{"compound": "Rb2HgF4", "space_group": "I4/mmm", "method": "r²SCAN", "hull distance [meV/atom]": 6, "atomisation energy per atom [eV/atom]": 3.16, "crystallographic density Dx [g/cm^3]": 5.15, "SOC-corrected formation energy [eV/atom]": -2.369}
{"compound": "Pd2B (101)/BaCu2O2 (100)", "method": "r²SCAN+rVV10", "remark": "this method failed a lab check: work of separation", "work of interfacial separation [J/m^2]": 1.57}
{"compound": "Na3FeSe3", "space_group": "P2_1/c", "method": "r²SCAN", "average spin moment ms per Fe site including the moments it induces [μB]": 4.63}
{"compound": "Ba3Si4P6", "space_group": "P2_1/m", "system": "P-site O, 4f site at (0.29, 0.0, 0.18)", "method": "HSE06", "ε(+/0) − Ev [eV]": 1.08, "Ec − ε(+/0) [eV]": 0.00}
{"compound": "PbTi(PO4)2", "space_group": "C2/c", "system": "holes", "method": "HSE06 + SOC", "thermoelectric power at 600 K and a carrier density of 1e+18 cm⁻³ [uV/K]": 778, "thermoelectric power at 600 K and a carrier density of 1e+19 cm⁻³ [uV/K]": 580, "thermoelectric power at 600 K and a carrier density of 1e+20 cm⁻³ [uV/K]": 381, "thermoelectric power at 600 K and a carrier density of 1e+21 cm⁻³ [uV/K]": 177}
{"compound": "Li2LaBiSe4", "space_group": "P2/m", "method": "r²SCAN+rVV10 shifted to the HSE06 gap", "calculated excess of the optical onset over the energy gap [eV]": 0.66, "direct absorption onset at α = 10 μm⁻¹ [eV]": 3.04, "direct optical absorption coefficient α at λ = 589 nm [per μm]": 0.00, "ideal PCE at 0.5 μm absorber thickness (direct transitions only) [%]": 7.4}
{"compound": "CrPd2Cu", "space_group": "Fmmm", "method": "MACE-MPA-0 (machine-learned potential)", "formation energy [eV/atom]": -0.06}
{"compound": "Fe6InGa3Al2", "space_group": "Cm", "method": "GGA-PBEsol", "cell volume per atom [Å^3/atom]": 12.7}
{"compound": "SiTe3", "space_group": "Pna21", "method": "r²SCAN+rVV10", "crystallographic density Dx [g/cm^3]": 4.97, "energy above the lowest-energy combination of other phases [meV/atom]": 12, "atomisation energy per atom [eV/atom]": 3.13}
{"compound": "cotunnite-type PbBr2", "system": "at 6 gigapascals", "method": "r²SCAN", "longest Pb bond length in the first coordination shell [Å]": 3.111, "volume change [%]": -14.97}
{"compound": "I4/mcm Zr2Si(001) on Fm-3m NdSb(100)", "method": "r²SCAN+rVV10", "work of interfacial separation [J/m^2]": 2.24, "minimum atom–atom distance between film and substrate [Å]": 3.25, "contact potential difference [eV]": 0.21}
{"compound": "Ag4TeO5", "space_group": "C2/c", "method": "r²SCAN", "calculated electronic band gap [eV]": 0.24}
{"compound": "Y2Rh2Ir3B4", "space_group": "Fmmm", "method": "r²SCAN", "number of electrons in occupied 4d states per Y atom": 1.9, "occupied Y 4d band centre relative to EF [eV]": -3.42, "number of electrons in occupied 4d states per Rh atom": 8.1, "occupied Rh 4d band centre relative to EF [eV]": -4.31, "number of electrons in occupied 5d states per Ir atom": 7.8, "occupied Ir 5d band centre relative to EF [eV]": -4.06}
{"compound": "V4Cr5Al", "space_group": "P4/mmm", "method": "r²SCAN", "net magnetization [μB per atom]": 0.58}
{"compound": "WH", "space_group": "P63/mmc", "system": "-4.5% biaxial strain in the (0001) plane", "method": "r²SCAN", "calculated electronic band gap [eV]": 0.00}
{"compound": "monoclinic MgWO4", "expt.": "static permittivity 18 (298 K, eps11 component, 5-500 kHz)", "method": "B3LYP", "static dielectric constant ε0": 14.1}
{"compound": "B4PAsSb2", "space_group": "Pmm2", "method": "GGA-PBEsol", "lowest optical-branch frequency at the BZ center (negative for an imaginary mode) [cm^-1]": 108.3}
{"compound": "cubic carbon (100)/CZTS (001)", "method": "r²SCAN+rVV10", "minimum atom–atom distance between film and substrate [Å]": 1.78}
{"compound": "Ni2AuIn2", "space_group": "P3m1", "method": "PET-OMat-S (machine-learned potential)", "remark": "without LO-TO splitting", "highest phonon wavenumber at q = 0 (without LO–TO splitting) [cm^-1]": 222}
{"compound": "Sc6ZrIn5", "space_group": "Immm", "method": "r²SCAN", "cell volume per atom [Å^3/atom]": 22.7}
{"compound": "Eu2BN2I", "space_group": "R-3m", "method": "r²SCAN", "effective hole mass parallel to the ab plane [m₀]": 14, "hole effective mass along c [m₀]": 25}
{"compound": "Na3Li3ZnF8", "space_group": "R-3m", "method": "r²SCAN shifted to the HSE06 gap", "long-wavelength refractive index": 1.37, "high-frequency dielectric constant": 1.88, "optical constant n at 589 nm": 1.38, "birefringence Δn at long wavelengths": 0.002, "birefringence at 589 nm": 0.002, "Abbe value": 110}
{"compound": "BaZrGeO5", "space_group": "C2/c", "method": "MACE-MPA-0 (machine-learned potential)", "bulk modulus B0 [GPa]": 104}
{"compound": "Zr2PdAl2", "space_group": "P4/mbm", "method": "AM05", "remark": "doubtful: it includes the strain energy of another functional's geometry", "formation energy [eV/atom]": -0.62}
{"compound": "ordered ZnGa1.75Al0.25", "space_group": "P-3m1", "method": "r²SCAN", "shear elastic modulus [GPa]": 23.7, "Young's modulus of elasticity [GPa]": 63.6, "lateral contraction ratio ν": 0.34, "crystallographic density Dx [g/cm^3]": 6.41, "bulk modulus of elasticity [GPa]": 65.6, "universal anisotropy factor AU": 1.6}
{"compound": "Sr2PbMnCl8", "space_group": "P2/m", "method": "HSE06", "calculated minimum vertical gap between the valence and conduction bands [eV]": 4.92, "calculated band gap in the presence of spin-orbit coupling [eV]": 4.30}
{"compound": "RhPt5Cu4", "space_group": "P4/mmm", "method": "HSE06", "formation energy [eV/atom]": -0.14}
{"compound": "ordered Zr0.75Ti0.25Co2", "space_group": "R3m", "method": "r²SCAN", "Fermi-level DOS projected onto Zr 4d orbitals (per eV per Zr atom)": 0.58, "Fermi-level DOS projected onto Ti 3d orbitals (per eV per Ti atom)": 0.81, "Fermi-level DOS projected onto Co 3d orbitals (per eV per Co atom)": 0.44}
{"compound": "La5Ti4O15", "space_group": "P21/c", "method": "r²SCAN+U", "minimum Ti–O interatomic distance [Å]": 1.86, "minimum La–O interatomic distance [Å]": 2.47}
{"compound": "Sr12Cu5In", "space_group": "Immm", "method": "r²SCAN", "Fermi-level DOS projected onto Sr 4d orbitals (per eV per Sr atom)": 0.66, "Fermi-level DOS projected onto Cu 3d orbitals (per eV per Cu atom)": 0.035, "Fermi-level DOS projected onto In 5s orbitals (per eV per In atom)": 0.004, "Fermi-level DOS projected onto In 5p orbitals (per eV per In atom)": 1.15}
{"compound": "BaScCl5", "space_group": "C2/c", "system": "(132) surface", "method": "r²SCAN", "remark": "perhaps lowered by a distortion", "surface formation energy [J/m^2]": 0.16}
{"compound": "KNa6Au4", "space_group": "P-6m2", "method": "r²SCAN", "dNN(Au–Au) [Å]": 2.87, "minimum Na–Au interatomic distance [Å]": 2.90, "minimum K–Na interatomic distance [Å]": 3.73}